Simulation summary

With DFT-HSE06, we obtain for monoclinic Ge2 K2 O5 (space group P2₁/c) a total spin moment per formula unit of 0.00 μB.
With DFT-r2SCAN, we obtain for monoclinic Al5 Ga6 Mg1 Nb3 O24 (space group Cm) a net magnetic moment of 0.00 μB per formula unit.
With DFT-r2SCAN, we obtain for rhombohedral Ba2 Pd1 Si1 (space group R3m) a magnetic moment of 0.00 μB per formula unit.
With PBE0, we obtain for monoclinic Li4 N6 Si2 Sr3 (space group C2/m) a total moment μ_tot of 0.00 μB per formula unit.
Calculations on tetragonal Co2 Fe1 (space group I4/mmm) with DFT-r2SCAN yield a total magnetic moment per formula unit of 6.56 μB.
With DFT-r2SCAN, we obtain for β-CoSn₃ a net magnetic moment of 0.00 μB/formula unit.
Calculations on orthorhombic F7 Mn2 Na1 Tl1 (space group Imm2) with PBE+U (remark: another spin order may be lower) yield a total spin moment per formula unit of 9.00 μB.
Calculations on Magnéli phase V₅O₉ with SCAN yield a net moment of 7.0 μB/formula unit.
With r2SCAN+U+rVV10, we obtain for FeSi2O6 (space group C2/c) a magnetic moment of 0.00 μB per formula unit.
With DFT-r2SCAN, we obtain for SmBiAl2Mo2O12 (space group P21) (remark: 4f moments left out) a net moment of 0.00 μB/formula unit.
Calculations on rhombohedral As1 Fe1 In1 N1 (space group R3m) with TASK (remark: another spin order may be lower) yield a magnetic moment of 3.56 μB/formula unit.
Calculations on trigonal Co8 Sc3 Sn1 (space group P3m1) with DFT-r2SCAN yield a magnetic moment per formula unit of 11.26 μB.
With r2SCAN+U, we obtain for CuNi2Fe3(PO4)6 (space group R3) a total moment μ_tot of 15.14 μB per formula unit.
With DFT-r2SCAN, we obtain for tetragonal Pd3 Pt2 (space group I4/mmm) (remark: the magnetic order is undecided) a net magnetic moment of 1.8 μB/formula unit.
Calculations on orthorhombic Cu1 Pd2 Ta1 (space group Pmmn) with DFT-r2SCAN yield a net moment of 0.00 μB/formula unit.
Calculations on hexagonal Cr1 Mo1 Pt6 (space group P-6m2) with DFT-r2SCAN (remark: doubtful: two programs disagree under PBEsol; another spin order may be lower) yield a total magnetic moment per formula unit of 3.25 μB.
Calculations on rhombohedral Ag2 O6 Te1 Ti1 (space group R3) with r2SCAN+rVV10 yield a magnetic moment of 0.00 μB per formula unit.
Calculations on tetragonal Mn1 Ni1 Pd2 (space group I4/mmm) with DFT-r2SCAN yield a total magnetic moment per formula unit of 0.00 μB.
Calculations on tetragonal Mo1 Si4 Ti1 (space group P4/mmm) with DFT-PBEsol yield a net magnetic moment of 0.00 μB/formula unit.
Calculations on rhombohedral Ga1 O2 Tl1 (space group R-3m) with DFT-r2SCAN yield a total magnetic moment of 0.00 μB/formula unit.
Calculations on monoclinic O4 Ti1 V1 (space group Pc) with DFT-PBEsol yield a total magnetic moment of 1.00 μB per formula unit.
Calculations on monoclinic Ba1 Ni2 (space group P2₁/m) with r2SCAN+rVV10 yield a net magnetic moment of 1.15 μB/formula unit.
Calculations on tetragonal Ba1 Mg2 Pb2 (space group I4/mmm) with DFT-r2SCAN yield a magnetic moment of 0.00 μB/formula unit.
With DFT-HSE06, we obtain for monoclinic Br1 Cs2 Fe2 I5 (space group Cm) (remark: another spin order may be lower) a magnetic moment per formula unit of 8.0 μB.
Calculations on monoclinic B1 Ge1 Mn1 O5 (space group P2₁/c) with r2SCAN+U yield a net moment of 4.0 μB/formula unit.
Calculations on Mn3TeO8 (space group P1) with r2SCAN+U yield a total spin moment per formula unit of 0.00 μB.
Calculations on trigonal Ir2 Mn2 Ni2 O9 (space group P-3c1) with PBE+U (remark: another spin order may be lower) yield a total spin moment of 10.01 μB per formula unit.
With r2SCAN+rVV10, we obtain for tetragonal Ca2 Cl1 P1 (space group I4₁/amd) a total spin moment of 0.00 μB per formula unit.
Calculations on tetragonal Fe1 Mo1 O6 Pb2 (space group I4/m) with WC (remark: another spin order may be lower) yield a net moment of 4.01 μB/formula unit.
Calculations on La2Pt7In12 (space group P-6) with DFT-r2SCAN yield a net magnetic moment of 0.00 μB/formula unit.
Calculations on cubic Cr1 Ga1 Ta6 (space group Pm-3) with DFT-HSE06 (remark: another spin order may be lower) yield a total spin moment of 0.88 μB/formula unit.
With DFT-HSE06, we obtain for rhombohedral La3 O6 Rh1 (space group R-3) a magnetic moment of 0.00 μB per formula unit.